Crystal	Symmetry	Functional	Centre of the most intense infrared absorption band [cm⁻¹]	Intensity of the strongest infrared line [km/mol]	Total intensity of the IR-active modes [km/mol]	Highest infrared-active longitudinal optical mode frequency [cm⁻¹]
SrAuO₂	C2/m	r2SCAN meta-GGA	502	639	2047	643
InAl₁₁O₁₇	P6₃/mmc	r2SCAN meta-GGA	600	3259	21909	1043
GdVO₃	P-1	r2SCAN+U and HSE06	364	1111	4835	691
K2NiF4-type strontium orthostannate	I4/mmm	r2SCAN meta-GGA	258	1216	4709	775
Lu₁₁Y₅O₂₄	C2	r2SCAN meta-GGA	281	4444	30724	621
Tutton's salt Tl₂Fe(SO₄)₂·6H₂O	-	r2SCAN+U and HSE06	3326	4517	29983	3531
Ruddlesden–Popper La₂Ag₂Ti₃O₁₀	-	r2SCAN meta-GGA	232	4999	25027	863
Ba2SrSn2O7	I4/mmm	r2SCAN meta-GGA	249	2706	8839	778